DFT results

[r2SCAN+U] SnCoCaO4 in Imma, #74: avg. spin mag. moment per Co (own + induced) = 3 μ_B
[r2SCAN with HSE06 band edges] monoclinic wolframite NbScO4, substitutional Cl impurity at the O site (ClO), 4g (0.24, 0.11, 0.59): (+/0) CTL above the VBM = 4.11 eV, (+/0) CTL below the CBM = 1.02 eV, (0/-) CTL above the VBM = 4.29 eV, (0/-) CTL below the CBM = 0.84 eV
[r²SCAN] Zn8Pd4Ba in I4/mmm, #139: unscreened intraband plasma energy = 5.26 eV, smallest principal Drude plasma energy ħω_p = 3.52 eV, lowest bulk plasmon energy = 10.84 eV, −ε1/ε2 at 633 nm = 0.73, αs (opaque sample) = 30 %, visible light transmission (VLT) through a 10 nm film = 35 %
[HSE06 + spin-orbit coupling] InMo3Se3 in P63/m, electrons: peak relaxation-time-normalized power factor at 600 K = 4.3 ×10¹⁰ W/(m K² s), peak relaxation-time-normalized power factor at 900 K = 4.9 ×10¹⁰ W/(m K² s)